Calculated properties

formula, method, enthalpy of formation [eV atom⁻¹]
MnP-type molybdenum monoarsenide, PBE, -0.24